Simulation summary

According to r2SCAN meta-GGA, Ca₆MgIn₃ in No. 11 has a cell volume V of 612.0 Å³ and a number of formula units Z of 2.
At the SevenNet-l3i5 (machine-learned potential) level, Au (gold) in No. 139 shows a cell volume V of 36.91 Å³ and a number of atoms in the cell of 2.
At the DFT (PBEsol) level, Mo₂Zn in No. 164 shows a cell volume V of 44.41 Å³ and a number of atoms in the cell of 3.
According to r2SCAN meta-GGA, Zn₄O₃S in No. 121 has a cell volume V of 215.4 Å³ and a number of atoms in the cell of 16.
At the r2SCAN+rVV10 level, Mg₂Al₂Se₅ in No. 4 shows a cell volume V (Z = 2) of 453.8 Å³.
According to SevenNet-l3i5 (machine-learned potential), Al6AsN5 in P31m has a cell volume V of 146.1 Å³ and a number of atoms in the cell of 12.
According to PBE+U, ZnWO₄ (zinc tungsten oxide) in No. 13 has a cell volume V of 136.8 Å³ and a number of atoms in the cell of 12.
At the r2SCAN+U level, heterogenite (cobalt(III) oxyhydroxide) in No. 166 shows a cell volume V (hexagonal axes, 12 atoms) of 91.08 Å³.
According to SevenNet-l3i5 (machine-learned potential), ZnSnPAs in I212121 has a cell volume V of 395.9 Å³, a number of formula units Z of 4 and a volume per atom of 24.74 Å³.
At the EAM (force field) level, NiAg4 in C2/m shows a cell volume V (10 atoms) of 161.1 Å³.
At the r2SCAN meta-GGA level, Ga₂AlAs₂Sb in No. 156 shows a cell volume V (6 atoms) of 148.8 Å³ and a volume per atom of 24.80 Å³.
At the r2SCAN+U level, Mo2O3 in Ia-3 shows a cell volume V (80 atoms) of 994.4 Å³ and a volume per atom of 12.43 Å³.
According to r2SCAN+D3(BJ), Ga4InN5 in Immm has a cell volume V of 199.3 Å³ and a number of formula units Z of 2.
According to DFT-LDA, RbMgH2F in P4/mmm has a cell volume V (Z = 1) of 64.06 Å³.
According to r2SCAN+rVV10, Pb(OH)₂ (plumbous hydroxide) in No. 157 has a cell volume V of 123.7 Å³, a number of formula units Z of 2 and a volume per atom of 12.37 Å³.
According to PET-OMat-S (machine-learned potential), TiO₂ (titanium(IV) oxide) in No. 154 has a cell volume V (9 atoms) of 182.1 Å³ and a volume per atom of 20.23 Å³.
According to WC, Al₃AsSb₂ in No. 119 has a cell volume V of 323.4 Å³, a number of formula units Z of 2 and a volume per atom of 26.95 Å³.
According to r2SCAN meta-GGA, AgCNS in Cm has a cell volume V of 181.7 Å³ and a number of formula units Z of 2.
According to r2SCAN meta-GGA, Er₅Rh₂B₈ in No. 71 has a cell volume V of 387.9 Å³ and a number of formula units Z of 2.
According to r2SCAN+rVV10, RbTl₂ScBr₆ in No. 148 has a cell volume V (hexagonal axes) of 1072 Å³ and a number of formula units Z of 3.
At the r2SCAN+rVV10 level, Sr₄LaTi₅O₁₅ in No. 12 shows a cell volume V of 594.5 Å³ and a number of formula units Z of 2.
At the DFT (PBEsol) level, Cd₃ZnO₄ in No. 215 shows a cell volume V of 119.1 Å³ and a number of formula units Z of 1.
At the r2SCAN+D3 level, γ-Ni₃₁Si₁₂ shows a cell volume V (Z = 1) of 450.6 Å³.
At the optB86b-vdW level, BiAuTe₃ in No. 160 shows a cell volume V (hexagonal axes, Z = 3) of 437.6 Å³ and a volume per atom of 29.17 Å³.